Computed values

| formula | symmetry | theory | G0W0 electron affinity of the most stable surface [eV] |
|---|---|---|---|
| (11-20)-oriented Mo2SeS3 surface | P3m1, trigonal | band alignment in G0W0 (on r2SCAN's bands) | 4.07 |